Crystal	Space group	Case	Functional	Result	experimental value
NbMo6Cr	Amm2, No. 38	-	r2SCAN	formation energy relative to the convex hull 74 meV atom⁻¹; crystal binding energy relative to isolated atoms 5.44 eV atom⁻¹; Fermi-level density of states 0.44 per eV per atom; band-structure Sommerfeld coefficient γ_band 8.24 mJ/(mol K²); mass density 9.67 g/cc	-
CoCu8	Immm, No. 71	-	PBEsol+DMFT	Sommerfeld parameter γ 35.253 mJ/(mol K²)	-
Cr2Rh6Pt	C2/m, No. 12	-	r2SCAN	formation energy relative to the convex hull 46 meV atom⁻¹; crystal binding energy relative to isolated atoms 5.16 eV atom⁻¹; Fermi-level density of states 1.05 per eV per atom; band-structure Sommerfeld coefficient γ_band 22.23 mJ/(mol K²); mass density 12.27 g/cc; DFT+SOC formation energy -0.129 eV atom⁻¹	-
Y2CoSn3	Cm, No. 8	-	PBEsol+DMFT	Sommerfeld parameter γ 8.856 mJ/(mol K²)	-
K3As	P63/mmc	-	PBEsol	lowest q = 0 optical phonon frequency ν_opt (minus sign if imaginary) 47.40 1/cm; linear CTE α_avg (300 K) 35.08 ppm/K; α⊥c(300 K) 36.68 ppm/K; linear thermal expansivity along c at 300 K 31.89 ppm/K; mean Gruneisen parameter ⟨γ⟩ (300 K) 1.343; constant-pressure heat capacity (Cp) at 300 K 102.12 J/(mol K)	-
Ti2GaN	R-3m	-	r2SCAN	formation energy relative to the convex hull 51 meV atom⁻¹; crystal binding energy relative to isolated atoms 5.52 eV atom⁻¹; Fermi-level density of states 0.41 per eV per atom; band-structure Sommerfeld coefficient γ_band 3.88 mJ/(mol K²); mass density 5.77 g/cc	Ti2GaN (hexagonal, P63/mmc): density 5.75 g/cm³ (from lattice parameters)
CuNiF5	P-1	-	r²SCAN+U	formation energy relative to the convex hull 76 meV atom⁻¹; Fermi-level density of states 0.16 per eV per atom; band-structure Sommerfeld coefficient γ_band 2.59 mJ/(mol K²); mass density 4.39 g/cc	-
YFe2B2	I4/mmm, No. 139	double counting: fixed, bands: pbesol, kelvin: 600	PBEsol+DMFT at 600 K with a fixed double counting	relative DMFT spectral weight of the magnetic ions at the poorer gap edge (taken as 0 for no gap or a gap set by a wide band) 0.00 %; electronic heat capacity coefficient by DMFT 23.5 mJ/(mol K²)	-
YAuBi2	P4/nmm, No. 129	-	r²SCAN+rVV10	formation energy relative to the convex hull 62 meV atom⁻¹; crystal binding energy relative to isolated atoms 3.89 eV atom⁻¹; Fermi-level density of states 0.33 per eV per atom; band-structure Sommerfeld coefficient γ_band 3.08 mJ/(mol K²); mass density 11.39 g/cc; DFT+SOC formation energy -0.552 eV atom⁻¹	-
Nb3Al2C	P4_132, No. 213	-	r²SCAN, harmonic, at constant volume	harmonic heat capacity CV at 298 K (r2SCAN) 125.4 J/(mol K)	-
Ru7IrO16	Immm	-	r2SCAN	equilibrium volume at 300 K 10.58 A^3/atom; theoretical density at a temperature of 300 K 7.56 g/cc; bulk modulus without zero-point or thermal effects 261 GPa; bulk modulus K at T = 0 K 254 GPa; bulk modulus K at T = 300 K 253 GPa; isobaric heat capacity at 300 K 439 J/(mol K)	-
rock-salt HoSe	Fm-3m	-	r2SCAN	vibrational contribution to the entropy at 50 K 13.8 J/(mol K); vibrational contribution to the entropy at 100 K 34.6 J/(mol K); vibrational contribution to the entropy at 200 K 64.2 J/(mol K); vibrational contribution to the entropy at 298 K 83.0 J/(mol K); vibrational contribution to the entropy at 600 K 117.2 J/(mol K); vibrational contribution to the entropy at 1000 K 142.6 J/(mol K)	-
MoNb	Fd-3m, No. 227	-	PBEsol+DMFT	Sommerfeld parameter γ 3.064 mJ/(mol K²)	Nb0.5Mo0.5 (alloy, bcc, Im-3m): Sommerfeld coefficient 2.01 mJ/(mol K²)
wurtz-stannite Cu2MnSiS4	-	-	r2SCAN	heat capacity at constant volume (50 K) 47.2 J/(mol K); heat capacity at constant volume (100 K) 97.6 J/(mol K); heat capacity at constant volume (200 K) 153.6 J/(mol K); heat capacity at constant volume (298 K) 175.2 J/(mol K); heat capacity at constant volume (600 K) 192.8 J/(mol K); heat capacity at constant volume (1000 K) 196.8 J/(mol K)	-
SrIrSb2	Cmcm, No. 63	-	r²SCAN+rVV10	formation energy relative to the convex hull 56 meV atom⁻¹; crystal binding energy relative to isolated atoms 4.48 eV atom⁻¹; Fermi-level density of states 0.40 per eV per atom; band-structure Sommerfeld coefficient γ_band 3.80 mJ/(mol K²); mass density 8.45 g/cc; DFT+SOC formation energy -0.692 eV atom⁻¹	-
Rh3Ir	Pm-3m, No. 221	-	PBEsol+DMFT	Sommerfeld parameter γ 13.236 mJ/(mol K²)	-
MgLaNi2Ga2	P-3m1	+2.4% biaxial strain in the (0001) plane	PBEsol+DMFT	Sommerfeld parameter γ 9.300 mJ/(mol K²)	-
Tb2O2Se	P-3m1	-	r²SCAN+rVV10, harmonic	maximum phonon wavenumber at the r2SCAN level 561 1/cm; r²SCAN-calculated S_vib at 298 K 132.5 J/(mol K); r2SCAN most negative phonon frequency (0 if no imaginary modes) 0 1/cm; harmonic volumetric heat capacity at 298 K (dispersion-corrected r2SCAN) 2.060 MJ/(m³·K)	-
GeSi2As4	I-42m	-	r2SCAN	heat capacity at constant volume (50 K) 43.4 J/(mol K); heat capacity at constant volume (100 K) 92.4 J/(mol K); heat capacity at constant volume (200 K) 140.7 J/(mol K); heat capacity at constant volume (298 K) 157.5 J/(mol K); heat capacity at constant volume (600 K) 170.1 J/(mol K); heat capacity at constant volume (1000 K) 172.9 J/(mol K)	-
Ca2CuZn4Ga3	P-4m2, No. 115	-	r2SCAN	formation energy relative to the convex hull 57 meV atom⁻¹; crystal binding energy relative to isolated atoms 2.58 eV atom⁻¹; Fermi-level density of states 0.42 per eV per atom; band-structure Sommerfeld coefficient γ_band 9.9 mJ/(mol K²); mass density 5.55 g/cc	-
(110)-oriented Ti3Au5 surface	P4/mmm, No. 123	4.8 Å film	PBEsol+DMFT	Sommerfeld parameter γ 69.408 mJ/(mol K²)	-
Mg2Pd8Se	Immm, No. 71	-	r2SCAN	formation energy relative to the convex hull 70 meV atom⁻¹; crystal binding energy relative to isolated atoms 3.91 eV atom⁻¹; Fermi-level density of states 0.33 per eV per atom; band-structure Sommerfeld coefficient γ_band 8.7 mJ/(mol K²); mass density 9.36 g/cc	-
Cu2AsSe2S	Cmc2_1, No. 36	-	r2SCAN	formation energy relative to the convex hull 51 meV atom⁻¹; crystal binding energy relative to isolated atoms 3.29 eV atom⁻¹; Fermi-level density of states 0.56 per eV per atom; band-structure Sommerfeld coefficient γ_band 7.92 mJ/(mol K²); mass density 4.92 g/cc	-
o-DyMnO3	-	-	r²SCAN+U	heat capacity at constant volume (50 K) 14.5 J/(mol K); heat capacity at constant volume (100 K) 39.0 J/(mol K); heat capacity at constant volume (200 K) 78.0 J/(mol K); heat capacity at constant volume (298 K) 98.0 J/(mol K); heat capacity at constant volume (600 K) 117.0 J/(mol K); heat capacity at constant volume (1000 K) 122.0 J/(mol K)	-
Sc2Ga3Si2	C2/m	-	r2SCAN	formation energy relative to the convex hull 47 meV atom⁻¹; crystal binding energy relative to isolated atoms 4.20 eV atom⁻¹; Fermi-level density of states 0.27 per eV per atom; band-structure Sommerfeld coefficient γ_band 4.48 mJ/(mol K²); mass density 4.96 g/cc	-
Gd2Cu(SO4)2(TeO3)2	P-1, No. 2	-	r²SCAN+U, quasi-harmonic to first order, at constant pressure, with the electrons' part, if any	heat capacity at constant pressure at 300 K (r2SCAN+U) 378 J/(mol K)	-
Er5Si3C	P63/mcm	-	r2SCAN	formation energy relative to the convex hull 37 meV atom⁻¹; Fermi-level density of states 0.68 per eV per atom; band-structure Sommerfeld coefficient γ_band 14.49 mJ/(mol K²); mass density 8.11 g/cc	-
CaGa2As2	R-3m	-	PBEsol	standard entropy at 298.15 K 173.30 J/(mol K)	-
RhPb2	I4/mcm, No. 140	-	r2SCAN	formation energy relative to the convex hull 13 meV atom⁻¹; crystal binding energy relative to isolated atoms 3.80 eV atom⁻¹; Fermi-level density of states 0.49 per eV per atom; band-structure Sommerfeld coefficient γ_band 3.48 mJ/(mol K²); mass density 12.92 g/cc; DFT+SOC formation energy -0.079 eV atom⁻¹	-
Sn2VMo2Se10	P-3m1	-	PBEsol+DMFT	Sommerfeld parameter γ 39.51 mJ/(mol K²)	-
Ca5In4Sn	P4/mmm, No. 123	-	r2SCAN	formation energy relative to the convex hull 48 meV atom⁻¹; crystal binding energy relative to isolated atoms 2.92 eV atom⁻¹; Fermi-level density of states 0.42 per eV per atom; band-structure Sommerfeld coefficient γ_band 9.9 mJ/(mol K²); mass density 4.57 g/cc; DFT+SOC formation energy -0.598 eV atom⁻¹	-
ScZrRu2	Fm-3m, No. 225	-	PET-OMAD-S (machine-learned potential)	lowest q = 0 optical phonon frequency ν_opt (minus sign if imaginary) 183.2 1/cm; linear CTE α_avg (300 K) 8.023 ppm/K; mean Gruneisen parameter ⟨γ⟩ (300 K) 1.643; constant-pressure heat capacity (Cp) at 300 K 94.40 J/(mol K); standard entropy at 298.15 K 121.56 J/(mol K)	-